{"formula": "LiBe2AlS4", "sg": "Pc", "xc": "PBE", "D_calc [g/cc]": 2.20, "energy relative to competing phases [meV atom⁻¹]": 36, "cohesive energy per atom [eV per atom]": 4.24}